Simulation summary

With r2SCAN with HSE06 band edges, we obtain for Si on Ga's site in Ag2InGaS4 [I-4] (in the growth that favours it most) a formation energy with Fermi level in mid gap of 0.24 eV.
Calculations on U<sub>2</sub>O<sub>2</sub>Te [I4/mmm] with r2SCAN meta-GGA yield a mean Bader charge (U) of 1.98 e, a mean Bader charge (O) of -1.36 e and a mean Bader charge (Te) of -1.25 e.
Calculations on YCuSn [P6<sub>3</sub>mc] (on the lattice of ZrCuSn) with PET-OMAD-S (machine-learned potential) yield a lowest optical phonon at the zone centre (negative if imaginary) of 124.8 cm⁻¹.
Calculations on hole transport in SrMg<sub>2</sub>O<sub>3</sub> [Immm] with HSE06+SOC yield a Seebeck coefficient at 900 K (doping 1e+18 per cm³) of 746 μV/K, a Seebeck coefficient at 900 K (doping 1e+19 per cm³) of 549 μV/K, a Seebeck coefficient at 900 K (doping 1e+20 per cm³) of 357 μV/K and a Seebeck coefficient at 900 K (doping 1e+21 per cm³) of 205 μV/K.
With PBEsol+SOC, we obtain for LaIrBiO<sub>6</sub> [P-31c] a net magnetic moment of 0.01 μB per atom.
With HSE06 hybrid DFT, we obtain for Mo<sub>3</sub>Te<sub>2</sub>Se<sub>4</sub> [P-6m2] a calculated band gap of 0.88 eV.
With r2SCAN meta-GGA, we obtain for ZrNbMoN5 [P21] a volume of 13.3 Å³ per atom.
Calculations on AgAuTe2Se2 [P2/c] with r2SCAN+rVV10 yield an electrons per atom (filled shells, Ag 4d) of 9.8, a band centre from the Fermi level (filled shells, Ag 4d) of -4.22 eV, an electrons per atom (filled shells, Au 5d) of 9.5, a band centre from the Fermi level (filled shells, Au 5d) of -5.14 eV, an electrons per atom (filled shells, Te 5s) of 1.9 and a band centre from the Fermi level (filled shells, Te 5s) of -11.54 eV.